Calculated properties

compound & space group & method & result \\
\hline
GaPd6Hf & P4/mmm, No. 123 & r2SCAN & Im ε_inter at ħω = 3 eV 16; Im ε_inter at ħω = 5 eV 8.4 \\
VW2Al & Ama2 & r2SCAN & Im ε_inter at ħω = 0.5 eV 84; Im ε_inter at ħω = 0.75 eV 61; Im ε_inter at ħω = 1 eV 49; Im ε_inter at ħω = 1.25 eV 42; Im ε_inter at ħω = 1.5 eV 38; Im ε_inter at ħω = 2 eV 28 \\